DFT results

| formula | symmetry | functional | result |
|---|---|---|---|
| trigonal Ga2MgPd2Y | P-3m1 | r2SCAN | Y 4d contribution to N(E_F) in states per eV per Y atom 0.76; Pd 4d contribution to N(E_F) in states per eV per Pd atom 0.21; Ga 4s contribution to N(E_F) in states per eV per Ga atom 0.036; Ga 4p contribution to N(E_F) in states per eV per Ga atom 0.61 |
| YMo2Fe5Co5 | P-1 | r2SCAN | Y 4d contribution to N(E_F) in states per eV per Y atom 0.44; Mo 4d contribution to N(E_F) in states per eV per Mo atom 1.03; Fe 3d contribution to N(E_F) in states per eV per Fe atom 0.52; Co 3d contribution to N(E_F) in states per eV per Co atom 0.84 |
| orthorhombic BaGa5Rh2 | Immm | r2SCAN | Ba 5d contribution to N(E_F) in states per eV per Ba atom 0.36; Rh 4d contribution to N(E_F) in states per eV per Rh atom 0.47; Ga 4s contribution to N(E_F) in states per eV per Ga atom 0.041; Ga 4p contribution to N(E_F) in states per eV per Ga atom 0.34 |
| tetragonal PtRh2Y3 | P4/mmm | r2SCAN | Y 4d contribution to N(E_F) in states per eV per Y atom 0.40; Rh 4d contribution to N(E_F) in states per eV per Rh atom 0.48; Pt 5d contribution to N(E_F) in states per eV per Pt atom 0.22 |